Calculated properties

Formula & Space group & Theory & Result \\
\hline
Ca4Cu & Pm-3m & MS2 & unit cell volume (5 atoms) 185.4 Å³ \\
LaAg2Zn2 & I4/mmm & r²SCAN & unit cell volume 211.9 Å³; number of atoms in the cell 10 \\
NiAuSn2 & P-3m1 & BLYP & unit cell volume (Z = 1) 87.30 Å³; volume per atom 21.83 Å³ \\
YbAg5 & P63mc & r²SCAN & unit cell volume (Z = 2) 235.4 Å³; volume per atom 19.62 Å³ \\
HfCuAg2 & Pmmn & r²SCAN & unit cell volume (8 atoms) 133.3 Å³ \\
cubic Laves phase ZrZn2 & - & MS2 & unit cell volume (24 atoms) 388.5 Å³ \\
MgPtAgGa & F-43m & PBEsol & unit cell volume (Z = 4) 254.0 Å³ \\
Cs3BiF8 & P6_3mc & r²SCAN & unit cell volume (Z = 2) 499.0 Å³ \\
rhombohedral Bi2Te3 & - & rev-vdW-DF2 & unit cell volume (hexagonal axes) 527.8 Å³; number of atoms in the cell 15 \\
MoO2 & Pa-3 & r²SCAN & unit cell volume (Z = 4) 125.4 Å³; volume per atom 10.45 Å³ \\
HgBi2Po2Te2 & R-3m & optB88-vdW & unit cell volume (hexagonal axes, Z = 3) 725.5 Å³ \\
TlCaF3 & R3c & HSE06 & unit cell volume (hexagonal axes) 539.4 Å³; number of formula units Z 6 \\
Eu2SnCl6 & P-3m1 & r²SCAN+rVV10 & unit cell volume (9 atoms) 244.4 Å³; volume per atom 27.16 Å³ \\
Ni2InSb3 & P1 & r²SCAN+rVV10 & unit cell volume (Z = 13) 1779 Å³ \\
ScCuSi & P4/nmm & PBE & unit cell volume 96.66 Å³; number of formula units Z 2; volume per atom 16.11 Å³ \\
NiLiAs & F-43m & mBEEF & unit cell volume (Z = 4) 163.8 Å³ \\
Co6BSn2 & P-62m & PBEsol & unit cell volume 108.5 Å³; number of formula units Z 1 \\
Nb3V3SnGe & Pmm2 & PET-OMat-S (machine-learned potential) & unit cell volume (8 atoms) 131.9 Å³; volume per atom 16.49 Å³ \\
Ba2ZrPbO6 & P4/mmm & r²SCAN & unit cell volume (Z = 1) 152.8 Å³ \\
YScInN3 & I4mm & PBEsol & unit cell volume (12 atoms) 153.0 Å³; volume per atom 12.75 Å³ \\
HF & Cmc21 & r²SCAN+rVV10 & unit cell volume (Z = 4) 65.52 Å³ \\
Rh2SbTe & P-6m2 & r²SCAN+rVV10 & unit cell volume (4 atoms) 77.32 Å³ \\
ordered AlTe0.5Se0.5 & R3m & LDA & unit cell volume (hexagonal axes) 319.8 Å³; number of atoms in the cell 12 \\
Li2HfZnIn2 & I4mm & HISS & unit cell volume 434.2 Å³; number of formula units Z 4 \\
Sr2Lu2O5 & Cmcm & HSE06 & unit cell volume 537.1 Å³; number of formula units Z 4 \\
RbNTeO3F4 & P-1 & r²SCAN & unit cell volume 627.2 Å³; number of atoms in the cell 40 \\
Fe8CuNi3 & P-3m1 & PBEsol & unit cell volume (Z = 1) 132.7 Å³; volume per atom 11.06 Å³ \\
YCu2AlGa & Fmm2 & r²SCAN & unit cell volume 341.8 Å³; number of atoms in the cell 20 \\
Ag2LiSbTe4 & I-42m & WC & unit cell volume (Z = 2) 518.1 Å³ \\
Ta6W & C2/m & PET-OMAD-S (machine-learned potential) & unit cell volume (14 atoms) 243.1 Å³; volume per atom 17.37 Å³ \\
ZrMoNb2N4 & P-6m2 & PET-OMAD-S (machine-learned potential) & unit cell volume 84.46 Å³; number of atoms in the cell 8 \\
Ni3Pt2O8 & C2/m & r²SCAN+U & unit cell volume 300.0 Å³; number of atoms in the cell 26 \\